First-principles data

formula	symmetry	functional	remark	result
triclinic C$_{16}$H$_{4}$F$_{10}$N$_{4}$	P-1, No. 2	r2SCAN+rVV10	-	cell volume 350.4 Å³; number of formula units Z 1
CrPt	P4/mmm	MACE-MPA-0 (machine-learned potential)	not the ground state	cell volume 28.72 Å³; number of formula units Z 1
tetragonal W$_{2}$NbRu$_{2}$Cu	P4mm, No. 99	PET-OMat-S (machine-learned potential)	-	cell volume (6 atoms) 90.51 Å³; volume per atom 15.08 Å³
rhombohedral HgZnS$_{2}$	R3m, No. 160	MACE-MPA-0 (machine-learned potential)	-	cell volume (hexagonal axes) 564.2 Å³; number of formula units Z 6
tetragonal Ti$_{8}$AgAuGa$_{6}$	I4/mmm, No. 139	DFT-r2SCAN	-	cell volume (32 atoms) 504.0 Å³; volume per atom 15.75 Å³
BaRhSeO6	P312	MACE-MPA-0 (machine-learned potential)	-	cell volume (Z = 1) 134.0 Å³
orthorhombic Ca$_{2}$NiIrZn	Imm2, No. 44	DFT-r2SCAN	-	cell volume (10 atoms) 194.9 Å³
trigonal BaAlGeH	P3m1, No. 156	DFT-PBEsol	-	cell volume 82.82 Å³; number of formula units Z 1
La8Pd2Ag	C2/m	PET-MAD-S 1.6 (machine-learned potential)	-	cell volume 671.3 Å³; number of atoms in the cell 22
monoclinic KVO$_{2}$F$_{2}$	P2$_{1}$/m, No. 11	DFT-r2SCAN	-	cell volume 178.2 Å³; number of formula units Z 2
orthorhombic PdNiGeSi	Pmc2$_{1}$, No. 26	PET-OMat-S (machine-learned potential)	-	cell volume 114.9 Å³; number of formula units Z 2; volume per atom 14.37 Å³
hexagonal MnCo$_{3}$Ni$_{3}$	P6$_{3}$/m, No. 176	SevenNet-0 (machine-learned potential)	-	cell volume 154.3 Å³; number of atoms in the cell 14; volume per atom 11.02 Å³